Calculated properties

With r2SCAN+rVV10, we obtain for monoclinic BiGeTe₃ (P2₁/m) an unscreened free-carrier plasma energy ħω_p of 2.76 eV, a minimum unscreened plasma energy over polarizations of 1.22 eV, an energy of the lowest plasmon mode of 16.57 eV, a solar-weighted absorptance of an optically thick sample of 48 %, a visible light transmission (VLT) through a 10 nm film of 11 % and a hyperbolic bandwidth of 0.00 eV.
With r²SCAN, we obtain for orthorhombic In₃Ag₂Ba (Cmcm) an unscreened free-carrier plasma energy ħω_p of 2.72 eV, a minimum unscreened plasma energy over polarizations of 1.89 eV, an energy of the lowest plasmon mode of 9.95 eV, a −ε′/ε″ (633 nm) of 0.17, a solar-weighted absorptance of an optically thick sample of 37 % and a visible light transmission (VLT) through a 10 nm film of 18 %.